Task: estimate the PBE result for orthorhombic Cu2CsCl3 [Cmcm, orthorhombic].
Answer: net magnetization 0.00 μB per atom

Task: estimate the LDA result for rhombohedral Zr2Mg8As3Se7 [R-3m, rhombohedral].
Answer: density 4.90 g cm⁻³ and DOS(EF) 0.17 per eV per atom

Q: What does PBE give for monoclinic Cr2Cu2B2O11 [C2/m, monoclinic]?
A: The maximum magnetic moment on an individual atom is 0.39 μB, the saturation magnetization is 0.00 T and the ferromagnetic stabilization energy relative to the lowest competing magnetic order is -26 meV per magnetic atom.

Task: estimate the HSE06 result for rhombohedral Na3ScO2N6 [R-3m, rhombohedral].
Answer: calculated energy gap 4.91 eV

Q: What does r2SCAN+rVV10 give for orthorhombic TiKCl3 [Pnma, orthorhombic]?
A: The maximum magnetic moment on an individual atom is 1.36 μB and the saturation magnetization is 0.00 T.

Task: estimate the AM05 result for orthorhombic NiFeB2 [Amm2, orthorhombic] (+2% axial strain in the [010] direction).
Answer: net magnetization 0.23 μB per atom

Task: estimate the r2SCAN+rVV10 result for orthorhombic InOBr [Pmmn, orthorhombic].
Answer: mh* along the heaviest direction 5.11 m₀, splitting between the top two valence bands at the VBM 0.13 eV, minimum energy separation to the next conduction band for states near the CBM 2.47 eV, minimum splitting between the top two valence bands near the VBM 0.00 eV and mean conduction-band effective mass parallel to the layers 0.28 m₀

Q: What does PBEsol give for tetragonal ZnMg2O3 [I4/mmm, tetragonal]?
A: The direction-averaged hole mass mh (harmonic mean) is 0.833 m₀, the Hill-averaged shear modulus GH is 104.5 GPa, the Hill Young's modulus EH is 259.7 GPa, the elastic stiffness coefficient c11 is 317.2 GPa and the elastic stiffness coefficient c12 is 71.42 GPa.

Q: What does PBEsol give for tetragonal Au2Ag [I4/mcm, tetragonal]?
A: The ΔEf is 0.21 eV atom⁻¹.

Q: What does PBEsol give for CeY2O4Cl2 [I4/mmm] (temperature: 300)?
A: The κL in the highest-conductivity direction (BTE, PBEsol, 300 K) is 7.33 W m⁻¹ K⁻¹, the PBEsol lattice thermal conductivity along the least conductive direction at room temperature is 1.45 W m⁻¹ K⁻¹, the lattice thermal conductivity anisotropy ratio (max/min) at room temperature in PBEsol is 5.0, the average lattice thermal conductivity of the isotopically pure crystal at room temperature (BTE, PBEsol) is 5.40 W m⁻¹ K⁻¹, the average fractional linewidth Γ/ω at room temperature from the phonon BTE with PBEsol force constants is 2.2 % and the PBEsol BTE phonon MFP at 50% thermal conductivity accumulation at room temperature is 9.4 nm.

Task: estimate the r2SCAN result for rhombohedral Zr2YB5H [R-3m, rhombohedral].
Answer: density 5.66 g cm⁻³, cohesive energy (E_coh) 6.31 eV atom⁻¹ and DOS(EF) 0.195 per eV per atom

Q: What does PBEsol give for tetragonal Sn2Co2NbTi [P-4m2, tetragonal]?
A: The net magnetization is 0.00 μB per atom.

Task: estimate the r2SCAN result for hexagonal VTaN2 [P-6m2, hexagonal].
Answer: elastic stiffness coefficient c44 243.7 GPa, isotropic Poisson ratio (VRH) 0.204, polycrystalline longitudinal sound velocity 7.853 km/s, isotropic aggregate VS 4.790 km/s and θD^el 738.0 K

Task: estimate the r2SCAN+U result for Na2Mn5O10 [C2/m].
Answer: ΔEf -1.96 eV atom⁻¹

Task: estimate the r2SCAN+rVV10 result for trigonal Nb2PbCF2 [P-3m1, trigonal].
Answer: ΔEf -1.53 eV atom⁻¹

Task: estimate the PBE result for orthorhombic CdBaO2 [Pnma, orthorhombic].
Answer: density 6.71 g cm⁻³, signed distance to the hull of all other phases (positive above) -38 meV atom⁻¹ and cohesive energy (E_coh) 4.04 eV atom⁻¹

Task: estimate the vdW-DF3-opt2 result for rhombohedral OsLa2I2 [R-3m, rhombohedral].
Answer: density 7.01 g cm⁻³ and signed distance to the hull of all other phases (positive above) 207 meV atom⁻¹

Q: What does r2SCAN give for trigonal Cu2SmLiP2 [P-3m1, trigonal]?
A: The ΔEf is -0.91 eV atom⁻¹.

Task: estimate the r2SCAN+rVV10 result for monoclinic CrH5N2 [C2/c, monoclinic].
Answer: ΔEf -0.39 eV atom⁻¹

Task: estimate the r2SCAN result for tetragonal MnZr2Si2 [P4/mbm, tetragonal].
Answer: density 5.71 g cm⁻³, cohesive energy (E_coh) 5.57 eV atom⁻¹ and DOS(EF) 0.548 per eV per atom

Task: estimate the PET-OMAD-S+D3(BJ) (machine-learned potential) result for a two-dimensional structure of trigonal Ga2SeS [P3m1, trigonal] (2 ML).
Answer: cleavage energy 0.48 J m-2

Task: estimate the HSE06 result for orthorhombic TaBiOF6 [Cmme, orthorhombic].
Answer: calculated energy gap 4.83 eV

Q: What does r2SCAN+U give for CoMoO(PO4) [Imma]?
A: The density is 4.67 g cm⁻³ and the signed distance to the hull of all other phases (positive above) is 17 meV atom⁻¹.

In the lab, ZnSe (F-43m) shows a band gap of 2.7 eV (p-type).
Q: What does HSEsol give for zinc-blende ZnSe [F-43m] (-2% biaxial strain in the (111) plane)?
A: The calculated Eg^dir is 2.399 eV.

Task: estimate the r2SCAN+rVV10 result for cubic Tl2SiCl6 [Fm-3m, cubic].
Answer: ΔEf -1.34 eV atom⁻¹

Q: What does r2SCAN give for tetragonal AcTeSe [P4/nmm, tetragonal] (wavelength: 1064, thickness: 10)?
A: The a* value is 33, the CIELAB yellow-blue coordinate b* is 26, the chroma is 42, the flat-surface solar absorptance is 48 %, the visible light transmission (VLT) at 10 nm film thickness is 90 % and the width of the hyperbolic energy window is 1.85 eV.

Task: estimate the PBE result for cubic VK3Se4 [I-43m, cubic].
Answer: density 3.10 g cm⁻³, signed distance to the hull of all other phases (positive above) -95 meV atom⁻¹ and cohesive energy (E_coh) 3.34 eV atom⁻¹

Q: What does PET-OMAD-S (machine-learned potential) give for ilmenite-type MgGeO3 [R-3, rhombohedral] (P = 4 GPa)?
A: The Hill-averaged shear modulus GH is 100.3 GPa, the Hill Young's modulus EH is 256.1 GPa, the elastic stiffness coefficient c11 is 370.8 GPa, the elastic stiffness coefficient c12 is 148.4 GPa, the elastic stiffness coefficient c13 is 105.0 GPa and the elastic stiffness coefficient c33 is 289.8 GPa.

Task: estimate the AM05 result for GaBP2 [P-4m2] (+3% biaxial strain in the (001) plane, other dimensions held).
Answer: strain-induced change in total energy 21.55 meV atom⁻¹ and mean in-plane stress (negative in compression) 7.048 GPa

Task: estimate the r2SCAN result for triclinic Mn2Pa3 [P-1, triclinic].
Answer: net magnetization 0.26 μB per atom

Task: estimate the HSE06 defect energies in mass action result for WSe2 grown in a hydrogen ambient (10^−4 bar, 1100 °C, anion share 0.5) with Nb at a doping level of 10^20.7 cm⁻³ and given a post-growth anneal at 675 °C.
Answer: log10 hole carrier concentration (cm-3) 20.70, log₁₀ of the solubility C_sol in cm⁻³ 21.03 and dopant supersaturation -0.228 eV

Q: What does PBEsol give for trigonal AlBNP [P3m1, trigonal] (-1% axial strain in the [1-100] direction)?
A: The a-axis lattice constant is 3.133 Å, the c is 5.312 Å, the density is 3.025 g cm⁻³, the mean distance to the closest neighbouring atom is 1.761 Å, the smallest first-neighbour distance of boron is 1.593 Å and the largest B–ligand distance in the first coordination shell is 1.593 Å.